Computed values

When tetragonal FrTcF8 [P4/nmm, No. 129] is calculated with hybrid DFT (HSE06), the computed least direct gap is 2.61 eV, the computed band gap with spin-orbit coupling is 2.22 eV and the computed least direct gap with spin-orbit coupling is 2.22 eV.
We ran DFT (r2SCAN) on tetragonal Y2Pd2In [P4/mbm, No. 127] and found that its resistivity at 300 K (a) is 44 μΩ cm and its resistivity at 300 K (c) is 31 μΩ cm.
When rhombohedral Ca3UO6 [R-3, No. 148] is calculated with DFT (r2SCAN), the mean Bader charge (Ca) is 1.59 e, the mean Bader charge (U) is 2.94 e and the mean Bader charge (O) is -1.29 e.
We ran r2SCAN shifted to the HSE06 gap on monoclinic LiGd2RuO6 [P21/c, No. 14] and found that its refractive index at long wavelengths is 2.32, its electronic permittivity is 5.37, its refractive index at 589 nm is 2.45, its birefringence at long wavelengths is 0.057, its birefringence at 589 nm is 0.061 and its onset of direct absorption at 1 per μm is 2.71 eV.
When monoclinic AgCrTeO6 [Cc, No. 9] (600 K) is calculated with DFT (r2SCAN), the lattice thermal conductivity (a) is 3.6 W/(m K), the lattice thermal conductivity (b) is 3.5 W/(m K) and the lattice thermal conductivity (c) is 1.6 W/(m K).
When monoclinic Sr2GeTe2S2 [P21/m, No. 11] is calculated with hybrid DFT (HSE06), the computed least direct gap is 1.40 eV.
We ran hybrid DFT (HSE06) on Ca3NBr3 [P21/m] and found that its computed band gap is 3.74 eV.
We ran DFT (r2SCAN) on tetragonal La3TaPd12 [P4/mmm, No. 123] (remark: metallic, and in good metals electrons carry most of the heat) and found that its bulk over shear modulus is 2.36, its longitudinal sound speed is 4.38 km/s, its transverse sound speed is 2.28 km/s, its mean sound speed is 2.55 km/s, its Debye temperature is 291 K and its minimum lattice thermal conductivity is 0.73 W/(m K).
We ran r2SCAN with HSE06 band edges on a Br vacancy defect in orthorhombic Bi4NbO8Br [Pbcn, No. 60] (Δμ at the growth limit of lowest defect ΔHf) (remark: By its imaginary polar vibration the perfect crystal would distort at 0 K, and these numbers are for the undistorted form) and found that its formation energy with Fermi level in mid gap is -0.31 eV.
We ran r2SCAN with HSE06 band edges on Si on O's site in Dy2O3 [Ia-3] and found that its unpaired electrons (charge +4) is 0.00, its unpaired electrons (charge +3) is 1, its unpaired electrons (charge +2) is 0.00, its unpaired electrons (charge 0) is 0.00 and its unpaired electrons (charge -2) is 0.00.
We ran mTASK on half-Heusler LiCdP [F-43m, No. 216] (structure from r2SCAN relaxation) and found that its computed band gap is 2.07 eV. As measured, it has a band gap of 1.3 eV (half-Heusler).
We ran DFT (r2SCAN) on LaNb2Ir2 [I4/mmm] and found that its states at the Fermi level per eV per atom of its element (La 5d) is 0.68, its states at the Fermi level per eV per atom of its element (La 4f) is 0.088, its states at the Fermi level per eV per atom of its element (Nb 4d) is 0.60 and its states at the Fermi level per eV per atom of its element (Ir 5d) is 0.20.
When a Ca dopant on a Sc site in orthorhombic perovskite ScAlO3 (1 out of 8) is calculated with DFT (PBEsol), the substitution energy is 3.93 eV.
We ran mBEEF on monoclinic Y2Al3Si2 [C2/m, No. 12] and found that its energy of formation is -0.56 eV per atom.
We ran DFT (r2SCAN) on tetragonal MgAu2F8 [I-4, No. 82] and found that its electron density of states mass is 5.1 m_e, its effective density of conduction states at 300 K is 2.9e+20 per cm³, its distance to the next conduction band is 0.11 eV, its hole mass is 16 m_e, its hole density of states mass is 15 m_e and its effective density of valence states at 300 K is 1.5e+21 per cm³.
We ran hybrid DFT (HSE06) on tetragonal ZrNi2Si2 [I4/mmm, No. 139] (+1.2% (001) biaxial strain) and found that its lowest optical phonon at the zone centre (negative if imaginary) is 167.3 cm⁻¹.